DFT results

When AlIn5Sb6 [P3m1] is calculated with DFT (PBEsol), the volume of the unit cell (Z = 1) is 404.6 Å³ and the volume per atom is 33.72 Å³.
When AlMg4Sb [R-3m] is calculated with DFT (PBEsol), the volume of the unit cell (hexagonal axes, Z = 3) is 450.2 Å³.
We ran r2SCAN+rVV10 on ScIn5S4 [P21/m] and found that its volume of the unit cell is 2070 Å³, its number of atoms in the cell is 80 and its volume per atom is 25.88 Å³.
We ran MACE-MPA-0 (machine-learned potential) on NbFeCa2O6 [P4/mmm] and found that its volume of the unit cell is 126.6 Å³ and its number of atoms in the cell is 10.
We ran HSE12s on Ga3PtBa [I4mm] and found that its volume of the unit cell (Z = 2) is 220.4 Å³.
We ran DFT (PBEsol) on rhenium triboride [R-3m] and found that its volume of the unit cell (hexagonal axes) is 215.4 Å³ and its number of formula units Z is 6.
When Co5NbTa2Ti2 [P4/mmm] is calculated with PET-OMAD-S (machine-learned potential), the volume of the unit cell is 131.9 Å³ and the number of formula units Z is 1.
We ran DFT (PBEsol) on In6PSb5 [P3m1] and found that its volume of the unit cell is 396.2 Å³ and its number of atoms in the cell is 12.
We ran r2SCAN+U on Cr2LaBaO8 [C2] and found that its volume of the unit cell is 440.2 Å³ and its number of formula units Z is 2.
When Ti3As2Te2 [R-3m] is calculated with r2SCAN+rVV10, the volume of the unit cell (hexagonal axes, Z = 3) is 450.4 Å³.
We ran HISS on Pd8SnGe [C2/m] and found that its volume of the unit cell is 331.3 Å³ and its number of formula units Z is 2.
We ran r2SCAN meta-GGA on ZnTi4C2P [P-6m2] and found that its volume of the unit cell is 105.4 Å³ and its number of atoms in the cell is 8.
When Ca2Ir2Si [C2/c] is calculated with r2SCAN+rVV10, the volume of the unit cell (20 atoms) is 399.4 Å³.
When Na2Mg5P4O16 [P-1] is calculated with r2SCAN meta-GGA, the volume of the unit cell is 302.1 Å³ and the number of atoms in the cell is 27.
When Li2CaZn [Fm-3m] is calculated with r2SCAN meta-GGA, the volume of the unit cell is 336.2 Å³, the number of atoms in the cell is 16 and the volume per atom is 21.01 Å³.
We ran r2SCAN meta-GGA on Cu5Ta [P4/mmm] and found that its volume of the unit cell (6 atoms) is 75.66 Å³ and its volume per atom is 12.61 Å³.
When GaInN2 [Cm] is calculated with DFT (PBEsol), the volume of the unit cell (24 atoms) is 319.3 Å³.
When W2HfN3 [P-3m1] is calculated with DFT (PBEsol), the volume of the unit cell (Z = 1) is 62.60 Å³ and the volume per atom is 10.43 Å³.
When K2Ag2TiTe4 [P42/mcm] is calculated with PET-OMat-S+D3(BJ) (machine-learned potential), the volume of the unit cell (Z = 2) is 560.4 Å³.
We ran DFT-LDA on Sn2Pd3Sc2 [R3m] and found that its volume of the unit cell (hexagonal axes, 21 atoms) is 383.8 Å³.
We ran r2SCAN meta-GGA on Ti2Hf4SiGe3 [Amm2] and found that its volume of the unit cell is 353.9 Å³ and its number of atoms in the cell is 20.
We ran vdW-DF-cx on Nb2Sb3S5 [P-6m2] and found that its volume of the unit cell is 213.9 Å³, its number of atoms in the cell is 10 and its volume per atom is 21.39 Å³.
When Co3MnN [Pm-3m] is calculated with DFT (PBE), the volume of the unit cell is 53.15 Å³ and the number of formula units Z is 1.
We ran MACE-MPA-0 (machine-learned potential) on SnCo2Fe [P4/mmm] and found that its volume of the unit cell is 53.36 Å³, its number of formula units Z is 1 and its volume per atom is 13.34 Å³.